DFT results

| formula | symmetry | system | method | result |
|---|---|---|---|---|
| Ir3Ge2P2 | P21/c | - | DFT (r2SCAN) | Ir 5d PDOS per atom integrated over occupied states 7.9; DOS-weighted average of E − EF over occupied Ir 5d states -3.75 eV; Ge 4s PDOS per atom integrated over occupied states 1.5; DOS-weighted average of E − EF over occupied Ge 4s states -8.89 eV; Ge 4p PDOS per atom integrated over occupied states 2.6; DOS-weighted average of E − EF over occupied Ge 4p states -3.82 eV |
| Ga2Cu2SeS3 | No. 5 | conduction electrons | HSE06 with spin–orbit coupling | Seebeck coefficient S at T = 600 K and doping concentration 1e+18 cm⁻³ -365 uV/K; Seebeck coefficient S at T = 600 K and doping concentration 1e+19 cm⁻³ -180 uV/K; Seebeck coefficient S at T = 600 K and doping concentration 1e+20 cm⁻³ -57 uV/K |
| (111)-oriented Bi2Ti surface | No. 70 | terminated by Bi over 2 Bi | DFT (r2SCAN) | displacement of surface bismuth atoms away from the middle of the slab -0.14 Å |
| FeZr | No. 221 | - | DFT (r2SCAN) | shortest Zr–Fe bond length 2.76 Å |